formula & space group & system & theory & remark & result \\
\hline
P4/nmm BaHfN2(001) on F-43m GaAs(110), fit 2 & - & - & r2SCAN+rVV10 with HSE06 band edges & - & valence band offset ΔE$_v$ (positive if lower in GaAs) 0.798 eV; conduction band offset ΔE$_c$ (positive if lower in GaAs) 1.63 eV \\
Ga4 Ir1 Rh1 Sc2 & Amm2, orthorhombic & - & DFT (r2SCAN) & - & average volume per atom 16.6 Å3/atom \\
MgSc2GeO6 & P-3m1 & +1.6% biaxial strain in the (0001) plane & DFT (PBEsol) & - & minimum optical phonon frequency ω$_{min}$ at the Γ point (imaginary modes negative) 69.02 cm⁻¹ \\
As2 Mg1 O8 Zn2 & P2$_1$/c, monoclinic & F$_{O}$ defect, atomic position 4e: 0.28, 0.64, 0.46 & hybrid DFT (HSE06) & - & (+1/−1) transition level above the valence band 3.60 eV; (+1/−1) transition level below the conduction band 1.29 eV \\
Rb3K2InI6 & C2/m & - & r2SCAN+rVV10 & - & energy above the hull (EAH) 16 meV/atom; cohesive energy (E$_{coh}$) 2.80 eV/atom; theoretical density 3.68 g/cm³; ΔH$_f$ (incl. SOC) -1.476 eV/atom \\
La2NiIn10 & I4/mmm & - & DFT (r2SCAN) & - & optical dielectric constant (real part, 633 nm) -6.4; imaginary part of the relative permittivity at 633 nm 27 \\
ZrCoSn & P-62m & - & OFR2 & doubtful: it includes the strain energy of another functional's geometry & E$_f$ -0.50 eV/atom \\
T′-phase neodymium cuprate & - & at T = 300 K & DFT (r2SCAN) & - & κ$_L$ 7.3 W/m-K; isotope-pure lattice thermal conductivity (LTC) 7.4 W/m-K; polycrystalline lattice thermal conductivity (100 nm grain size) 5.3 W/m-K; phonon thermal diffusivity 2.9 mm²/s; constant-volume heat capacity 2.53 MJ/(m³ K); specific-heat-weighted anharmonic phonon linewidth in percent of frequency 2.6 \\
LaYGa4 & I-4m2 & - & DFT (r2SCAN) & - & E$_f$ -0.77 eV/atom \\
Ca3Th2UN6 & C2/m & - & DFT (r2SCAN) & - & calculated energy gap including spin-orbit interaction 0.00 eV \\
Cu1 Rb3 S2 & R-3c, rhombohedral & - & r2SCAN+rVV10 & - & effective mass of holes in the a–b plane 13 m_e; hole effective mass along c 15 m_e \\
Al1 Ge1 Ta4 & P4/mcc, tetragonal & - & DFT (r2SCAN) & - & average Bader volume per Ta atom 17.6 Å3; average Bader volume per Al atom 13.7 Å3; average Bader volume per Ge atom 17.1 Å3 \\